Formula & Space group & Method & Result \\
\hline
Fe$_{2}$Ni & No. 139 & PBE & unit cell volume 68.72 Å³; number of atoms in the cell 6 \\
LaCr6S8 & R-3 & r2SCAN & unit cell volume (hexagonal axes) 833.9 Å³; number of atoms in the cell 45 \\
Al$_{5}$NPAs$_{3}$ & No. 8 & r2SCAN0+SOC & unit cell volume (20 atoms) 380.3 Å³ \\
V$_{2}$Ru$_{3}$Ge$_{2}$ & No. 160 & PET-OMat-S (machine-learned potential) & unit cell volume (hexagonal axes) 309.3 Å³; number of atoms in the cell 21; volume per atom 14.73 Å³ \\
rhombohedral KO$_{3}$I & - & PET-MAD-S 1.6 (machine-learned potential) & unit cell volume (hexagonal axes) 264.5 Å³; number of atoms in the cell 15; volume per atom 17.64 Å³ \\
InGa$_{3}$Al$_{2}$Sb$_{6}$ & No. 156 & WC & unit cell volume (12 atoms) 363.4 Å³; volume per atom 30.29 Å³ \\
SrHfFe2Ga10 & Pmmm & MACE-MPA-0 (machine-learned potential) & unit cell volume 244.7 Å³; number of atoms in the cell 14 \\
BiI$_{3}$ & No. 84 & PBE & unit cell volume 656.8 Å³; number of atoms in the cell 16 \\
VMoO$_{2}$ & No. 166 & HSE06 & unit cell volume (hexagonal axes, 12 atoms) 123.6 Å³ \\
TaRuBi & No. 216 & LDA & unit cell volume 237.2 Å³; number of formula units Z 4; volume per atom 19.77 Å³ \\
rock-salt SnTe & No. 225 & HISS+SOC & unit cell volume (8 atoms) 254.3 Å³ \\
Cu$_{4}$SnSiS$_{6}$ & No. 8 & r2SCAN & unit cell volume 448.9 Å³; number of formula units Z 2 \\
NaTl$_{2}$AlF$_{6}$ & No. 225 & PET-MAD-S 1.6 (machine-learned potential) & unit cell volume 571.0 Å³; number of atoms in the cell 40; volume per atom 14.28 Å³ \\
ZnTe & - & PBE & unit cell volume (Z = 4) 238.4 Å³ \\
HoOs2Pb2 & I4/mmm & PBEsol & unit cell volume 224.0 Å³; number of formula units Z 2; volume per atom 22.40 Å³ \\
Pm2Ga2Se & R-3m & HSE06+D3 & unit cell volume (hexagonal axes) 336.6 Å³; number of formula units Z 3; volume per atom 22.44 Å³ \\
Mg$_{6}$In$_{2}$Sn & No. 189 & r2SCAN & unit cell volume (9 atoms) 204.3 Å³; volume per atom 22.70 Å³ \\
Ba2Al & C2/m & optB86b-vdW & unit cell volume (12 atoms) 543.7 Å³; volume per atom 45.31 Å³ \\
CuPtCl$_{5}$ & No. 15 & r2SCAN+rVV10 & unit cell volume 643.2 Å³; number of atoms in the cell 28 \\
ZrMo$_{2}$C$_{2}$ & No. 71 & r2SCAN & unit cell volume (10 atoms) 134.4 Å³ \\
NiMo$_{3}$ & No. 166 & PBE & unit cell volume (hexagonal axes) 176.6 Å³; number of formula units Z 3 \\
MgCdO$_{2}$ & No. 123 & r2SCAN & unit cell volume (4 atoms) 46.54 Å³ \\
LuGaTe$_{3}$ & No. 36 & rVV10 & unit cell volume (20 atoms) 677.8 Å³ \\
CdInAlGeP$_{4}$ & No. 82 & r2SCAN & unit cell volume 362.7 Å³; number of atoms in the cell 16 \\